Computed values

DFT (r2SCAN) gives Na₂HfGeSe₄ [P2/m, no. 10] a unit-cell volume (8 atoms) of 187.5 Å³ and a volume per atom of 23.44 Å³.

DFT-PBE predicts that ZnPb [Pm-3m, no. 221] has a unit-cell volume of 49.05 Å³ and a number of formula units Z of 1.

PET-OMat-S (machine-learned potential) predicts that Fe₂PtNi [Pmmm, no. 47] has a unit-cell volume of 50.66 Å³ and a number of atoms in the cell of 4.

MACE-MPA-0 (machine-learned potential) gives KSe8 [I4/mmm] a unit-cell volume of 647.4 Å³ and a number of atoms in the cell of 18.

PET-MAD-S 1.6 (machine-learned potential) gives BaPdLiIn [R3m, no. 160] a unit-cell volume (hexagonal axes) of 327.2 Å³ and a number of formula units Z of 3.

DFT (r2SCAN) gives RuRh₂PtAl₄ [I4/mmm, no. 139] a unit-cell volume (Z = 2) of 214.2 Å³.

r2SCAN+U gives Ni2Te3O8 [C2/c] a unit-cell volume (52 atoms) of 740.0 Å³.

PET-OMat-S (machine-learned potential) gives Ba₂InGa₃ [Cm, no. 8] a unit-cell volume of 342.0 Å³ and a number of formula units Z of 2.